Q: What does diffusion Monte Carlo on cohesion (with LDA's fixed nodes, against r²SCAN) give for orthorhombic ordered MgTe0.2Se0.8 (Immm, #71)?
A: The correction by diffusion Monte Carlo to the cohesive energy is 0.02 eV per atom.